Simulation summary

## Hf3Ti4N7 in No. 71
PET-MAD-S 1.6 (machine-learned potential) results
conventional cell volume (Z = 2): 294.7 Å³

## In4(P2S6)3 in No. 14
B3LYP results
remark: it relaxed far from the starting structure
unit cell volume: 2331 Å³
number of formula units Z: 2

## Li2GeO3 in No. 36
GGA-PBE results
cell volume: 264.2 Å³
number of atoms in the cell: 24
volume per atom: 11.01 Å³

## ZnPdP in No. 216
SCAN results
volume of the conventional unit cell (12 atoms): 186.5 Å³

## InLiO in P-42m
MACE-MPA-0 (machine-learned potential) results
cell volume: 201.3 Å³
number of formula units Z: 4

## NiAs2O6 in No. 162
r2SCAN meta-GGA results
cell volume V: 87.39 Å³
number of atoms in the cell: 9

## Ta2ZrTiN4 in No. 65
GGA-PBEsol results
conventional cell volume (16 atoms): 167.7 Å³

## LaScI2Br2 in No. 6
SCAN+rVV10 results
conventional cell volume: 201.8 Å³
number of atoms in the cell: 6

## Zr2VC in No. 187
HSE06 hybrid DFT results
unit cell volume (Z = 2): 128.2 Å³

## HfTi2N3 in No. 139
r2SCAN meta-GGA results
unit cell volume: 124.1 Å³
number of formula units Z: 2

## K2Be5As4 in Cmcm
r2SCAN meta-GGA results
volume of the conventional unit cell: 743.2 Å³
number of atoms in the cell: 44
volume per atom: 16.89 Å³

## TaZnAl2 in No. 139
r2SCAN meta-GGA results
volume of the unit cell: 124.9 Å³
number of formula units Z: 2
volume per atom: 15.61 Å³

## Ba6Sb2PBr3 in No. 12
r²SCAN+rVV10 results
unit cell volume: 962.6 Å³
number of atoms in the cell: 24

## BaMn2Sb2 in No. 139
r²SCAN+rVV10 results
cell volume V: 275.6 Å³
number of atoms in the cell: 10

## Al2PAs in No. 166
SevenNet-l3i5 (machine-learned potential) results
cell volume (hexagonal axes): 207.2 Å³
number of atoms in the cell: 12

## Ba2ScO3F in P4/nmm
GGA-PBEsol results
conventional cell volume (Z = 2): 228.8 Å³

## TaN in P63/mmc
r2SCAN meta-GGA results
unit cell volume: 86.13 Å³
number of formula units Z: 4
volume per atom: 10.77 Å³

## Zr4FeCo3 in No. 139
r2SCAN meta-GGA results
cell volume V: 263.2 Å³
number of atoms in the cell: 16

## RuO2 in No. 136
r²SCAN+D3(BJ) results
unit cell volume: 61.99 Å³
number of formula units Z: 2

## LaScTeO6 in No. 163
r2SCAN meta-GGA results
volume of the unit cell (Z = 2): 253.8 Å³

## Nb3V3Al2 in No. 107
r²SCAN+rVV10 results
volume of the unit cell (16 atoms): 249.1 Å³

## SnGeSe4 in No. 12
PBE+D3(BJ) results
volume of the unit cell: 286.0 Å³
number of atoms in the cell: 12
volume per atom: 23.83 Å³

## Ti3VSi4 in Pmmm
PET-OMat-S (machine-learned potential) results
unit cell volume (8 atoms): 113.9 Å³

## ScIrSn2 in No. 63
r2SCAN meta-GGA results
conventional cell volume: 326.7 Å³
number of formula units Z: 4
volume per atom: 20.42 Å³